We ran rev-vdW-DF2+U on EuAl4 in No. 139 and found that its unit cell volume is 214.4 Å³ and its number of formula units Z is 2.

When GaGeSe in No. 166 is calculated with r²SCANh, the unit cell volume (hexagonal axes) is 445.5 Å³ and the number of atoms in the cell is 18.

When TaTiGeSi3 in No. 5 is calculated with DFT (LDA), the unit cell volume (Z = 2) is 170.2 Å³ and the volume per atom is 14.18 Å³.

We ran DFT (r2SCAN) on CuO in P63mc and found that its unit cell volume (Z = 2) is 44.30 Å³.

We ran SevenNet-0 (machine-learned potential) on TaNb2TiCo8 in No. 156 and found that its unit cell volume is 151.9 Å³ and its number of atoms in the cell is 12.

We ran RPBE on Tl3VSe4 in I-43m and found that its unit cell volume (Z = 2) is 537.5 Å³.

When MgO in No. 225 is calculated with hybrid DFT (HSE06), the unit cell volume is 74.24 Å³ and the number of formula units Z is 4.

We ran DFT (r2SCAN) on YTaC2 in Pnma and found that its unit cell volume is 222.1 Å³ and its number of formula units Z is 4.

When InGa4P5 in No. 160 is calculated with SOGGA, the unit cell volume (hexagonal axes) is 626.7 Å³ and the number of formula units Z is 3.

When HfZr2TiO8 in No. 35 is calculated with DFT (PBEsol), the unit cell volume is 288.9 Å³, the number of formula units Z is 2 and the volume per atom is 12.04 Å³.

When Pd5Zn in No. 123 is calculated with DFT (PBEsol), the unit cell volume (6 atoms) is 85.58 Å³.

When MgPbSnS3 in No. 156 is calculated with MACE-MPA-0 (machine-learned potential), the unit cell volume (Z = 1) is 140.2 Å³.

When ordered Sn0.25Ge0.75Te in No. 6 is calculated with rev-vdW-DF2, the unit cell volume (8 atoms) is 232.6 Å³.

We ran DFT (PBEsol) on In2Ag2Au2BiSb in Amm2 and found that its unit cell volume (32 atoms) is 697.6 Å³.

We ran DFT (LDA) on pyrite-type PtBi2 and found that its unit cell volume is 294.9 Å³ and its number of atoms in the cell is 12.

When NpF4 in Pm-3m is calculated with DFT (r2SCAN), the unit cell volume is 253.4 Å³, the number of formula units Z is 3 and the volume per atom is 16.89 Å³.